Simulation summary

Within r²SCAN, Sc2Ti6WN9 (R3m, #160) is found to have a unit cell volume (hexagonal axes, 162 atoms) of 1605 Å³. Within r²SCAN, Cu2BeSnS4 (I-42m) is found to have a cell volume V of 293.1 Å³ and a number of formula units Z of 2. lithium perchlorate (LiClO4) (P-1, #2) was studied in r²SCAN+rVV10, where its unit cell volume (Z = 2) equals 143.8 Å³ and its volume per atom equals 11.98 Å³. Al6N2P3As (P3m1, #156) was studied in PBEsol, where its unit-cell volume (Z = 1) equals 206.4 Å³. Within PBE, dicopper oxide (Cu2O) (Pn-3m, #224) is found to have a volume of the unit cell of 80.70 Å³ and a number of formula units Z of 2. Rb4F7 (I23, #197) was studied in r²SCAN, where its unit cell volume (22 atoms) equals 433.8 Å³. Within MACE-MPA-0+D3(BJ) (machine-learned potential), Sr2TiSnO6 (P4/mmm) is found to have a cell volume of 127.6 Å³ and a number of formula units Z of 1. Within r²SCAN+rVV10, Pb3(CO3)2F2 (Cm) is found to have a unit-cell volume of 348.1 Å³, a number of formula units Z of 2 and a volume per atom of 13.39 Å³. Within BEEF-vdW, La2ZrS5 (Pnma, #62) is found to have a unit cell volume (32 atoms) of 716.5 Å³. YNiGe3 (Cmmm, #65) was studied in MS2, where its unit cell volume equals 350.6 Å³ and its number of atoms in the cell equals 20. Within r²SCAN, CsCl-type ruthenium monoaluminide is found to have a volume of the conventional unit cell of 26.51 Å³ and a number of atoms in the cell of 2. Within r²SCAN, ZrHfO4 (P21/c, #14) is found to have a unit-cell volume of 152.5 Å³ and a number of atoms in the cell of 12. Rh2Sn6Ge (P-3m1, #164) was studied in r²SCAN, where its cell volume V (Z = 2) equals 457.7 Å³ and its volume per atom equals 25.43 Å³. Mg4(CN2)N2 (P212121, #19) was studied in HSE06, where its cell volume V equals 416.9 Å³, its number of atoms in the cell equals 36 and its volume per atom equals 11.58 Å³. Within r²SCAN, Fe12GaSi3 (R-3m, #166) is found to have a volume of the unit cell (hexagonal axes) of 546.2 Å³ and a number of atoms in the cell of 48. V4FeS8 (F-43m, #216) was studied in SevenNet-0 (machine-learned potential), where its cell volume V (52 atoms) equals 884.3 Å³.